Simulation summary

Crystal & Space group & Theory & Remark & Result \\
\hline
TiTe$_{2}$–single-layer WSSe (S side down) interface & - & r2SCAN+rVV10 with HSE06 band edges & this method failed a lab check: a barrier's change between two contacts, against spectra & Φ$_{Bn}$ 0.959 eV; Φ$_{Bp}$ 0.971 eV \\
trigonal BiO$_{6}$PdSb & P312, #149 & r2SCAN shifted to the HSE06 gap & - & theoretical optical absorption onset relative to E$_{g}$ 0.68 eV; threshold energy for direct absorption of 10 per micrometer 2.72 eV; direct contribution to the absorption coefficient at 589 nm 0.00 per μm; ideal PCE at 0.5 μm absorber thickness (direct transitions only) 7.5 % \\
C11H11BrN2O2S & P-1 & r2SCAN+rVV10 & - & linear pressure coefficient of E$_{g}$ -119 meV/GPa; theoretical slope of E$_{g}$ versus the natural logarithm of volume 1.35 eV; theoretical a$_{V}$ (lowest direct gap) 1.35 eV; inverse volume compressibility 11.4 GPa \\
hexagonal Co$_{4}$Nb$_{2}$P$_{3}$ & P$\bar{6}$2m, #189 & DFT (r2SCAN) & - & modulus of rigidity 124 GPa; elastic modulus 317 GPa; Poisson ratio 0.28; D$_{calc}$ 7.87 g/cm3; inverse volume compressibility 244 GPa; A^U 0.04 \\